We ran r2SCAN on Ba2PtSn2 (C2/m) and found that its 5d-projected local density of states at the Fermi level per eV per barium atom is 0.47, its 5d-projected local density of states at the Fermi level per eV per platinum atom is 0.28, its 5s-projected local density of states at the Fermi level per eV per tin atom is 0.022 and its 5p-projected local density of states at the Fermi level per eV per tin atom is 0.53.